Compound	Symmetry	Theory	Conventional cell volume (12 atoms) [Å³]
Al1 Ge1 Pt1	Pnma	PBEsol	207.2